According to r²SCAN, La2MnNiSi4 [Amm2] has an E above hull of 42 meV atom⁻¹, a cohesive energy of the solid of 5.00 eV per atom, a density of states at the Fermi level of 0.42 per eV per atom, an unrenormalized Sommerfeld coefficient γ$_0$ of 7.92 mJ/(mol K²) and a density of 5.56 g/cm^3.
At the r²SCAN level, Hf$_2$Ti$_3$Ni$_2$ [C2/m, no. 12] shows an E above hull of 70 meV atom⁻¹, a cohesive energy of the solid of 5.37 eV per atom, a density of states at the Fermi level of 0.67 per eV per atom, an unrenormalized Sommerfeld coefficient γ$_0$ of 11.06 mJ/(mol K²), a density of 8.77 g/cm^3 and a ΔE$_f$ with SOC of -0.218 eV per atom.
At the r²SCAN level, Mg$_2$Pt$_5$ZnSi$_2$ [P4/mbm, no. 127] shows an E above hull of 99 meV atom⁻¹, a cohesive energy of the solid of 4.96 eV per atom, a density of states at the Fermi level of 0.41 per eV per atom, an unrenormalized Sommerfeld coefficient γ$_0$ of 9.6 mJ/(mol K²), a density of 12.36 g/cm^3 and a ΔE$_f$ with SOC of -0.672 eV per atom.
At the PBEsol level, ilmenite-type magnesium metastannate (MgSnO3) shows an average linear thermal expansion coefficient at 300 K of 7.633 10⁻⁶/K, a macroscopic Grüneisen parameter at 300 K of 1.242, a constant-pressure heat capacity at 300 K of 95.40 J/(mol K) and an entropy (298.15 K) of 83.55 J/(mol K).